Simulation summary

- β-AlGaO3–β-Ga1.25Al0.75O3 heterointerface on a (001) β-Ga1.25Al0.75O3 substrate: a dielectric-dependent hybrid with spin–orbit coupling barrier height for electrons going from β-AlGaO3 to β-Ga1.25Al0.75O3 -0.277 eV, calculated band gap Eg of β-AlGaO3 6.276 eV, calculated band gap Eg of β-Ga1.25Al0.75O3 5.937 eV
- Co3O14P4Sr (space group P21/c, #14): r2SCAN+U square root of the per-axis mean-square displacement (MSD) of Sr at 298 K 0.092 Å, square root of the per-axis mean-square displacement (MSD) of Co at 298 K 0.077 Å, square root of the per-axis mean-square displacement (MSD) of P at 298 K 0.068 Å, square root of the per-axis mean-square displacement (MSD) of O at 298 K 0.088 Å
- B2Co5InSc2 (space group P4/mbm, #127): r²SCAN logarithmic volume derivative of the magnetic moment 4.32, K 169 GPa
- ferroelectric orthorhombic ZrO2(210)/Mo2N(101) interface, which rearranged: r2SCAN+rVV10 (remark: an idealized interface; this method failed its lab check) reciprocal of the relaxed-ion interface capacitance per unit area -0.2 m²/F, ΔEOT in the static (relaxed-ion) limit -0.1 Å
- Ra2ScPtO6 (space group Fm-3m): optB86b-vdW N(E) within ~0.4 eV of EF 0.553 states/eV per atom
- ordered Mg0.5Cd0.5S (space group P3m1, #156): r²SCAN energy above the ground-state hull 86 meV/atom, E_coh per atom 3.33 eV/atom, volumetric mass density 3.85 g/cm^3
- lead fluoroberyllate (space group Pnma, #62): r2SCAN+rVV10 shortest Be–F bond length 1.53 Å, shortest Pb–F bond length 2.32 Å
- Ag4MnS8Y3 (space group C2/m, #12): HSE06 calculated VBM–CBM gap 0.53 eV
- γ′-Fe3NPd: r²SCAN mean atomic volume 11.4 Å³/atom
- CaCuP (10-12) (space group P63/mmc, #194), CuP termination above 2 Ca: r²SCAN vacuum work function 3.16 eV
- Mo3Ru5 (space group P4/mmm, #123), with the lattice vectors of W5Mo3: SevenNet-l3i5 (machine-learned potential) B0 165 GPa
- Al4B6O15 (space group R3, #146), point defect Mg(Al), at (0, 0, 0), Wyckoff 3a: DD-RSH-CAM (remark: further charges may be stable) E(0/-) - E_VBM 2.86 eV, E_CBM - E(0/-) 7.57 eV